First-principles data

BaCeMn2O6 (P4/mmm) by MACE-MPA-0 (machine-learned potential) -> unit cell volume (Z = 1) 124.6 Å³
Ca2MnPt2 (Immm) by r2SCAN meta-GGA -> volume of the unit cell 214.7 Å³, number of atoms in the cell 10